DFT results

We ran HSE06 on dolomite CaMgC2O6 (R-3) (uniaxially strained by +1.5% along [0001]) and found that its calculated smallest direct gap is 7.611 eV.